We ran r2SCAN+rVV10 on K$_6$MnS$_4$ (space group P6$_3$mc, no. 186) and found that its theoretical least direct gap is 1.87 eV.